Computed values

Formula & Symmetry & Method & Result \\
\hline
Mg(0001)/ErMg(100) interface & - & r2SCAN+rVV10 & separation work 1.65 J/m^2; minimum interfacial distance 3.12 angstrom; contact potential difference Φ(film) − Φ(substrate) 0.790 eV \\
NiAlSb & R$\bar{3}$m & r2SCAN+rVV10 & atomic volume 17.6 Å³ per atom \\